First-principles data

Formula; Symmetry; Method; Result
TaRuPtCu; #47; AM05; "unit-cell volume 56.43 Å³; number of atoms in the cell 4"
NdFe4Sb12 skutterudite; -; r2SCAN meta-GGA; "unit-cell volume 772.5 Å³; number of formula units Z 2"
CaSb2; #63; GGA-PBEsol; "unit-cell volume 325.7 Å³; number of formula units Z 4"
rocksalt SnTe; -; GGA-PBEsol; "unit-cell volume 248.5 Å³; number of atoms in the cell 8"
BaIrSO; #11; GGA-PBEsol; "unit-cell volume (8 atoms) 160.3 Å³; volume per atom 20.03 Å³"
AgCrSe2; #160; r2SCAN meta-GGA; "unit-cell volume (hexagonal axes) 254.3 Å³; number of formula units Z 3"
MgZnGe2O6; #146; GGA-PBEsol; "unit-cell volume (hexagonal axes, 30 atoms) 296.0 Å³; volume per atom 9.865 Å³"
rocksalt ScAs; #225; GGA-PBE; "unit-cell volume 165.3 Å³; number of formula units Z 4; volume per atom 20.67 Å³"
HfZrNb2Ga2; #107; PET-MAD-S 1.6 (machine-learned potential); "unit-cell volume 226.2 Å³; number of formula units Z 2"
HfZr3O8; P1; r²SCAN+D3(BJ)-ATM; "unit-cell volume 135.1 Å³; number of atoms in the cell 12; volume per atom 11.26 Å³"
Ti3FeRh2; P4/mmm; PET-OMat-S (machine-learned potential); "unit-cell volume (6 atoms) 85.78 Å³; volume per atom 14.30 Å³"
Mn4Po3Se; #121; r2SCAN meta-GGA; "unit-cell volume 509.1 Å³; number of formula units Z 2"
Sr2Pt4Al3Si; P-4m2; r2SCAN meta-GGA; "unit-cell volume 193.5 Å³; number of atoms in the cell 10"
Sn2SbAs; #166; r²SCAN+rVV10; "unit-cell volume (hexagonal axes) 311.0 Å³; number of formula units Z 3"
rhombohedral Ni3Se2; #155; r²SCAN+rVV10; "unit-cell volume (hexagonal axes) 219.9 Å³; number of formula units Z 3; volume per atom 14.66 Å³"
CaHfSb2; #160; r²SCAN+rVV10; "unit-cell volume (hexagonal axes) 336.1 Å³; number of formula units Z 3; volume per atom 28.01 Å³"
Mg3Cd2ZnS6; #115; BEEF-vdW; unit-cell volume (Z = 1) 285.2 Å³
α-Sn; -; PBE+D3; "unit-cell volume (8 atoms) 289.4 Å³; volume per atom 36.18 Å³"
YSi2; #191; r2SCAN meta-GGA; "unit-cell volume (3 atoms) 57.30 Å³; volume per atom 19.10 Å³"
KB3O5; #14; vdW-DF2; "unit-cell volume 1348 Å³; number of formula units Z 12"
In3AlP4; #160; PET-OMat-S (machine-learned potential); "unit-cell volume (hexagonal axes) 598.5 Å³; number of formula units Z 3"
SiO2; #82; GGA-PBE; "unit-cell volume (Z = 10) 686.4 Å³; volume per atom 22.88 Å³"
Mg3HgS4; #215; GAM; "unit-cell volume 192.4 Å³; number of formula units Z 1"
CoNiZn4; #65; r2SCAN meta-GGA; unit-cell volume (12 atoms) 175.0 Å³
Cr2F9; #1; r²SCAN+U; unit-cell volume (11 atoms) 136.4 Å³
H2InCl5; #1; PBEsol+D3(BJ); unit-cell volume (Z = 1) 174.4 Å³
TiTaRuCo5; #25; r2SCAN meta-GGA; "unit-cell volume (Z = 1) 95.36 Å³; volume per atom 11.92 Å³"
Hf3ZrN4; Pmmm; r²SCAN-L; "unit-cell volume 93.57 Å³; number of atoms in the cell 8"
Au2Ga2Se3Te; #5; PET-OMat-S (machine-learned potential); "unit-cell volume 429.4 Å³; number of formula units Z 2"
CaAgI5Br; #1; HSE06 hybrid DFT; "unit-cell volume (8 atoms) 319.2 Å³; volume per atom 39.90 Å³"
FeSnPb; #46; GGA-PBEsol; "unit-cell volume 234.7 Å³; number of atoms in the cell 12; volume per atom 19.56 Å³"
CoPd5Se; #123; r2SCAN meta-GGA; "unit-cell volume (7 atoms) 109.4 Å³; volume per atom 15.63 Å³"